HSE06 with spin-orbit coupling where it matters, averaged at 300 K, over all directions gives Cd$_{2}$Si$_{2}$As$_{3}$P [C2] a direction-averaged hole mass from HSE06 of 0.32 mₑ.

HSE06 with spin-orbit coupling where it matters, averaged at 300 K, over all directions predicts that Si(SO4)2 [P-3] has a direction-averaged hole mass from HSE06 of 3.54 mₑ.

HSE06 with spin-orbit coupling where it matters, averaged at 300 K, over all directions predicts that Ag2CdSiTe4 [I-4] (carriers: holes) has a direction-averaged hole mass from HSE06 of 0.56 mₑ.